Crystal; Space group; Theory; Result
V2Pd5Au5; P-1, No. 2; DFT-r2SCAN; "energy above hull 24 meV/atom; cohesive energy 4.08 eV/atom; states at Fermi level 0.56 per eV per atom; unenhanced Sommerfeld coefficient 15.7 mJ/(mol K²); density 14.07 g/cm³; formation energy with spin-orbit coupling -0.183 eV/atom"
Y4SiSe3; Cmmm, No. 65; DFT-r2SCAN; "energy above hull 3 meV/atom; cohesive energy 5.42 eV/atom; states at Fermi level 0.34 per eV per atom; unenhanced Sommerfeld coefficient 6.48 mJ/(mol K²); density 5.28 g/cm³"
ordered Sc2CTe0.5Se0.5; P-6m2, No. 187; DFT-r2SCAN; "energy above hull 0.0 meV/atom; cohesive energy 5.72 eV/atom; states at Fermi level 0.19 per eV per atom; unenhanced Sommerfeld coefficient 1.80 mJ/(mol K²); density 4.93 g/cm³; formation energy with spin-orbit coupling -1.204 eV/atom"
Ba2MnTiSe6; P-3m1, No. 164; r²SCAN+rVV10; "energy above hull 33 meV/atom; cohesive energy 4.47 eV/atom; states at Fermi level 0.10 per eV per atom; unenhanced Sommerfeld coefficient 2.4 mJ/(mol K²); density 5.56 g/cm³"